DFT results

r2SCAN+rVV10 predicts that Y6CoCl10 [P-1] has a V/N of 27 Å3/atom.